Simulation summary

According to DFT (r2SCAN), Al2IrV (Fm-3m, #225) has a states at Fermi level with spin-orbit coupling of 0.39 per eV per atom and a cohesive energy with spin-orbit coupling of 5.31 eV/atom. According to r2SCAN+rVV10, NaCuIrBr6 (P-31c) has a states at Fermi level with spin-orbit coupling of 0.84 per eV per atom. At the DFT (r2SCAN) level, MgSc6Te2 (P-62m, #189) shows a states at Fermi level with spin-orbit coupling of 0.82 per eV per atom. According to DFT (r2SCAN), InAuSr (P-62m, #189) has a states at Fermi level with spin-orbit coupling of 0.54 per eV per atom. At the r2SCAN+U level, IrCu2Cs2O6 (R-3m, #166) shows a states at Fermi level with spin-orbit coupling of 0.43 per eV per atom. According to DFT (r2SCAN), AuCu3La4 (Pmm2, #25) has a states at Fermi level with spin-orbit coupling of 0.74 per eV per atom. According to DFT (r2SCAN), Au2Pd3Cr (Cmmm, #65) has a states at Fermi level with spin-orbit coupling of 0.67 per eV per atom. At the DFT (r2SCAN) level, HfZr6Zn5 (Immm) shows a states at Fermi level with spin-orbit coupling of 0.72 per eV per atom and a cohesive energy with spin-orbit coupling of 4.11 eV/atom. At the DFT (r2SCAN) level, HfZr (Pmma) shows a states at Fermi level with spin-orbit coupling of 0.68 per eV per atom and a cohesive energy with spin-orbit coupling of 5.80 eV/atom. According to DFT (r2SCAN), W3NbTa4 (Pmmm, #47) has a states at Fermi level with spin-orbit coupling of 0.89 per eV per atom and a cohesive energy with spin-orbit coupling of 7.47 eV/atom. At the DFT (r2SCAN) level, Pt3Pd3Y2 (Pmmm, #47) shows a states at Fermi level with spin-orbit coupling of 0.57 per eV per atom. According to DFT (r2SCAN), Ir3B2 (Fdd2, #43) has a states at Fermi level with spin-orbit coupling of 0.55 per eV per atom and a cohesive energy with spin-orbit coupling of 6.50 eV/atom. At the DFT (r2SCAN) level, Sn2Ti5 (C2/m, #12) shows a states at Fermi level with spin-orbit coupling of 0.73 per eV per atom. At the DFT (r2SCAN) level, Cu3Pt4Fe2 (C2/m, #12) shows a states at Fermi level with spin-orbit coupling of 0.41 per eV per atom and a cohesive energy with spin-orbit coupling of 4.84 eV/atom. At the r2SCAN+rVV10 level, La6ZnSb2 (P-62m) shows a states at Fermi level with spin-orbit coupling of 0.60 per eV per atom. According to DFT (r2SCAN), Nb3Hf2MgN6 (C2/m, #12) has a states at Fermi level with spin-orbit coupling of 0.33 per eV per atom and a cohesive energy with spin-orbit coupling of 6.60 eV/atom.